Crystal  Symmetry  System  Theory  Remark  Specific surface energy [J/m²]
HoTiTaO6  Pna21  (210) surface  r2SCAN  -  1.15
CeN2H2  P-3m1  (0001) facet  r2SCAN+rVV10  -  0.20
Fe3Co3NiPd2  P31m  (10-10) facet, thickness t = 11.5 Å  PBEsol  doubtful  2.22
NbSi31  I-43m  (110) facet  r2SCAN  -  1.51
orthorhombic palladium monosilicide  -  (010) facet, thickness t = 5.2 Å  PBE  -  1.25
In2GaAs2Sb  P3m1  (11-20) facet, thickness t = 8.8 Å  LDA  doubtful: it includes the strain energy of another functional's geometry  0.54
La3IrIn  Pm-3m  (110) surface, another cut  PBE  perhaps lowered by a distortion  0.66
antiperovskite Sc3InN  -  (111) facet  r2SCAN  -  1.82
La2Rh  I4/mcm  (211) facet  PBE  -  0.48
AlCu  P-6m2  (11-20) facet, thickness t = 8.4 Å  PBE  -  1.09
LiAsSe2  C2/m  (110) facet, thickness t = 16.2 Å  r2SCAN  doubtful: it includes the strain energy of another functional's geometry  0.09
SrGaGeH  P3m1  (11-20) facet  r2SCAN+rVV10  -  0.99
CsLa5H5S4  R3m  (0001) facet  r2SCAN  -  0.43
rhombohedral Sb  R-3m  (11-20) surface, 4.4 Å film  r2SCAN  doubtful: it includes the strain energy of another functional's geometry  0.28
ordered CoGa0.5Al0.5  P4/mmm  (110) facet, thickness t = 8.1 Å  SevenNet-l3i5 (machine-learned potential)  -  1.55
HfCu2Si2  I4/mmm  (103) surface  r2SCAN  -  1.27
TiTc4OsN2  P-6m2  (10-11) surface  r2SCAN  -  2.98
CaAgZn  C2/m  (001) surface, 5.3 Å film  optB88-vdW  doubtful: it includes the strain energy of another functional's geometry  0.95
RhZn  Pm-3m  (110) surface  r2SCAN  -  1.89
WTiO4  Cmmm  (010) surface, 3.4 Å film  r2SCAN  -  1.21
NaSbTe2  R-3m  (11-20) facet, thickness t = 4.4 Å  PBEsol  -  0.24
Au2InGa2Sn  Fmm2  (111) facet  r2SCAN+rVV10  -  0.67
tetragonal BaNi2As2  I4/mmm  (103) facet, spin-unpolarized  r2SCAN  -  0.59
ordered Mg0.5Zn0.5Se  R3m  (11-20) facet, thickness t = 4.0 Å  r2SCAN  doubtful: it includes the strain energy of another functional's geometry  0.40